crystal & space group & method & result \\
\hline
Ta$_2$MoTe$_6$ (tantalum molybdenum telluride) & No. 12 & r2SCAN+rVV10 & work function of the layer 4.84 eV; single-layer thickness (outermost atoms, center to center) 3.98 Å; interlayer spacing in the crystal 7.03 Å; nearest atom-pair distance across the interlayer gap 3.81 Å \\
PtCr2Te6 & P-31m & r2SCAN+rVV10 & work function of the layer 5.28 eV; net moment μ$_{net}$ of the free-standing layer 5.33 μB per formula unit; single-layer thickness (outermost atoms, center to center) 3.29 Å; relaxation strain of the exfoliated layer -5.6 %; interlayer spacing in the crystal 5.84 Å; nearest atom-pair distance across the interlayer gap 3.68 Å \\